HgTe (F-43m), temperature: 300 by PBEsol => relative contribution of four-phonon processes to the scattering of heat-carrying modes at room temperature, from the Boltzmann transport equation with the PBEsol functional 65.6 %, phonon mean free path at 50% cumulative lattice thermal conductivity at room temperature (BTE, PBEsol) 102.1 nm